Simulation summary

We ran r²SCAN on monoclinic YAg2SnSe4 (P2/m) and found that its ω_p is 3.17 eV, its Fermi velocity v_F (rms) is 7.52 ×10⁵ m/s, its figure of merit ρ_0λ is 37.7 ×10⁻¹⁶ Ω m², its plasma frequency along the direction where it is lowest is 2.58 eV, its maximum Drude plasma frequency is 3.68 eV and its ρ_0λ along the best axis is 28.9 ×10⁻¹⁶ Ω m². When tetragonal La3MgPd12 (P4/mmm) is calculated with r²SCAN, the unscreened intraband plasma energy is 3.73 eV, the minimum principal-axis bare plasma energy ħω_p,min is 3.03 eV, the lowest plasmon frequency is 9.87 eV, the α_s (opaque sample) is 52 %, the luminous transmittance T_lum for a 10 nm thin film is 23 % and the hyperbolic bandwidth is 0.00 eV. When CaPdBi2 (P4/nmm) is calculated with r2SCAN+rVV10, the formation energy from the elements is -0.61 eV/atom. When triclinic Cu7O4(TeO4)2(SO4)2 (P-1) is calculated with r²SCAN, the total magnetic moment per atom is 0.03 μB/atom. When AcPaPt2Ge2 (P-3m1) is calculated with r²SCAN, the interband ε_2 at 0.5 eV is 30, the interband ε_2 at 0.75 eV is 40, the interband ε_2 at 1 eV is 29, the interband ε_2 at 1.25 eV is 25, the interband ε_2 at 1.5 eV is 21 and the interband ε_2 at 2 eV is 21. We ran HSE06+D3 on tetragonal Al2SiTe (I-42d) and found that its static relative permittivity is 11.4. When orthorhombic NpI3 (neptunium triiodide) (Cmcm) is calculated with r2SCAN+rVV10, the electron effective mass m* is 18.00 m0. We ran r²SCAN on tetragonal Sc2CrGaC (P4/mmm) and found that its L* value is 73, its CIELAB a* is 1, its colour coordinate b* is -2 and its chroma in the CIE L*a*b* colour space is 2.